Simulation summary

HfNbSe4 (C2/m) by r2SCAN+rVV10 → DOS at EF with SOC 0.40 per eV per atom